RuMnCr2 (space group Pmmm, #47) / r2SCAN / ⟨ε_2^inter⟩ (800–2500 nm) 32
PdAg6Au5 (space group Immm) / r2SCAN / ⟨ε_2^inter⟩ (800–2500 nm) 25